Within DFT (r2SCAN), Sn2CuRh2 in Pmma, orthorhombic is found to have a bulk resistivity times mean free path along the axis where the product is largest of 20.8 ×10⁻¹⁶ Ω m².
the (110) PdRh2Ti3 surface in P4/mmm, tetragonal (4.1-Å-thick slab) was studied in DFT (r2SCAN), where its average DOS within approximately ±0.2 eV of the Fermi level equals 1.108 states/eV per atom.
Within DFT (r2SCAN), the 121Sb Mössbauer spectrum of Sc6CSb2 in Fm-3m, cubic is found to have an isomeric shift of Sb referred to InSb of 2.21 mm/s and a Mössbauer quadrupole coupling of antimony of 0.00 mm/s.
Within DFT (r2SCAN), Zn2SSe in R3m (at 4.5 GPa) is found to have an electron band mass of 0.18 m0.